At the r²SCAN level, NiAsSe in P213 shows an energy of the highest-frequency phonon mode of 30 meV.